With DFT-r2SCAN, we obtain for tetragonal BaY2TiO6 (P42/n) a cell volume of 543.2 Å³, a number of formula units Z of 4 and a volume per atom of 13.58 Å³.